Computed values

r²SCAN gives beta-Y2Si2O7 (C2/m) (at 300 K) a 50% quantile of the κL-weighted phonon frequency distribution of 75 cm-1 and a 90% quantile of the κL-weighted phonon frequency distribution of 223 cm-1.
r²SCAN+rVV10 predicts that orthorhombic RbPSe₂S (No. 71) (at a temperature of 300 K) has a 50% quantile of the κL-weighted phonon frequency distribution of 30 cm-1 and a 90% quantile of the κL-weighted phonon frequency distribution of 207 cm-1.
r²SCAN gives monoclinic ScSr₂SbO₆ (at a temperature of 600 K) a 50% quantile of the κL-weighted phonon frequency distribution of 70 cm-1 and a 90% quantile of the κL-weighted phonon frequency distribution of 360 cm-1.
r²SCAN+rVV10 predicts that orthorhombic C₄H₄Li₂O₆ (lithium tartrate) (No. 20) (at a temperature of 300 K) has a 50% quantile of the κL-weighted phonon frequency distribution of 58 cm-1.
r²SCAN gives MgMnCr4Se8 (F-43m) (at 600 K) a 50% quantile of the κL-weighted phonon frequency distribution of 48 cm-1 and a 90% quantile of the κL-weighted phonon frequency distribution of 99 cm-1.
r²SCAN predicts that monoclinic CaGeSiO₅ (No. 15) (at a temperature of 300 K) has a 50% quantile of the κL-weighted phonon frequency distribution of 79 cm-1 and a 90% quantile of the κL-weighted phonon frequency distribution of 268 cm-1.
r²SCAN predicts that NaLa2RuO6 (P21/c) (at 300 K) has a 50% quantile of the κL-weighted phonon frequency distribution of 47 cm-1 and a 90% quantile of the κL-weighted phonon frequency distribution of 120 cm-1.
r²SCAN predicts that AcOCl (P4/nmm) (at 600 K) has a 50% quantile of the κL-weighted phonon frequency distribution of 66 cm-1 and a 90% quantile of the κL-weighted phonon frequency distribution of 340 cm-1.
r²SCAN predicts that orthorhombic TaY₂LaO₇ (No. 63) (at a temperature of 600 K) has a 50% quantile of the κL-weighted phonon frequency distribution of 65 cm-1 and a 90% quantile of the κL-weighted phonon frequency distribution of 300 cm-1.
r²SCAN predicts that tetragonal Mn₂BaAsP (No. 107) (at a temperature of 600 K) has a 50% quantile of the κL-weighted phonon frequency distribution of 57 cm-1 and a 90% quantile of the κL-weighted phonon frequency distribution of 151 cm-1.
r²SCAN predicts that InGeIrO6 (P-31c) (at 300 K) has a 50% quantile of the κL-weighted phonon frequency distribution of 68 cm-1 and a 90% quantile of the κL-weighted phonon frequency distribution of 136 cm-1.
r²SCAN+U predicts that Cu2ScCrO4 (P-3m1) (at 300 K) has a 50% quantile of the κL-weighted phonon frequency distribution of 82 cm-1 and a 90% quantile of the κL-weighted phonon frequency distribution of 244 cm-1.